{"compound": "monoclinic tantalum disilicide (TaSi2)", "space_group": "C2/m, #12", "system": "-2% uniaxial strain along [001]", "method": "r2SCAN", "density of states within about 0.2 eV of the Fermi level [states/eV per atom]": 0.527, "energy relative to the unstrained cell [meV/atom]": 4.896, "uniaxial stress, positive in tension [GPa]": -4.795}
{"compound": "monoclinic Ba6RhIn2", "space_group": "P2_1/c, #14", "method": "r2SCAN", "shear modulus [GPa]": 7.1, "Young's modulus [GPa]": 18.3, "Poisson ratio": 0.29, "density [g/cm³]": 4.58, "hydrostatic bulk modulus [GPa]": 14.0, "universal anisotropy index": 0.89}